Calculated properties

DFT-r2SCAN predicts that FeCo4Ga in C2/m has a formation energy relative to the convex hull of 55 meV atom⁻¹, an E_coh per atom of 4.52 eV per atom, a DOS(E_F) of 0.68 per eV per atom, a γ_bare of 9.66 mJ/(mol K²) and a density of 8.71 g/cm^3.
DFT-r2SCAN gives Th4P3N2 in C2/m a formation energy relative to the convex hull of 56 meV atom⁻¹, an E_coh per atom of 6.61 eV per atom, a DOS(E_F) of 0.30 per eV per atom, a γ_bare of 6.48 mJ/(mol K²), a density of 8.68 g/cm^3 and a ΔH_f (incl. SOC) of -1.773 eV per atom.
PET-OMAD-S (machine-learned potential) gives TiSi5C6 in P3m1 a lowest q = 0 optical phonon frequency ν_opt (minus sign if imaginary) of 94.07 cm^-1, an isotropically averaged linear thermal expansion coefficient (TEC) at room temperature of 1.965 ppm/K, an average Grüneisen parameter at room temperature of 0.521, a constant-pressure heat capacity (Cp) at room temperature of 176.3 J/(mol K) and an entropy at 298.15 K of 135.8 J/(mol K).
PET-MAD, harmonic, on a structure that the potential relaxed and DFT didn't gives Ta2O2N in P6_3/m a MLIP ratio of the top to the bottom of the first phonon gap (1 if gapless) of 1.03, a MLIP zero-point energy E_ZPE of 69.3 meV atom⁻¹ and a vibrational entropy at 298 K from a machine-learning potential of 94.0 J/(mol K).
DFT-r2SCAN gives La2CoGe3 in P6/mmm a formation energy relative to the convex hull of 8 meV atom⁻¹, an E_coh per atom of 4.78 eV per atom, a DOS(E_F) of 0.47 per eV per atom, a γ_bare of 6.60 mJ/(mol K²) and a density of 6.86 g/cm^3.
PBEsol+DMFT gives La2FeIrPd2Sb4 in P4mm (1 + 1 superlattice) a linear specific heat coefficient γ of 17.64 mJ/(mol K²).
PBEsol+DMFT gives FeN2 in Pnnm a linear specific heat coefficient γ of 15.534 mJ/(mol K²).
DFT-r2SCAN predicts that NaSmS2 in R-3m has a C_v(50 K) of 25.6 J/(mol K), a C_v(100 K) of 60.8 J/(mol K), a C_v(200 K) of 86.8 J/(mol K), a C_v(298 K) of 93.6 J/(mol K), a C_v(600 K) of 98.0 J/(mol K) and a C_v(1000 K) of 99.2 J/(mol K).